DFT results

We ran r²SCAN on ScRhO₃ (Cmcm) and found that its calculated minimum direct band gap is 1.86 eV.